Na₃MoN₃ [Cmc2₁] by AFQMC on cohesion (with the RPA's size correction) => atomisation energy per atom calculated with AFQMC 3.95 eV/atom, relative correlation contribution to the cohesive energy 64 %